Crystal	Space group	Method	Remark	Result
Pt3CuAg2	P-3m1	r²SCAN+rVV10	-	volume of the unit cell 90.06 Å³; number of atoms in the cell 6; volume per atom 15.01 Å³
Bi2Te3-type In2Te3	R-3m	LDA	-	unit cell volume (hexagonal axes, Z = 3) 437.2 Å³; volume per atom 29.15 Å³
Cu2NiMoO6	R3	optB88-vdW	doubtful	volume of the conventional unit cell (hexagonal axes) 316.0 Å³; number of formula units Z 3
BaRu2SiP	I4mm	r²SCAN	-	unit cell volume (10 atoms) 201.8 Å³; volume per atom 20.18 Å³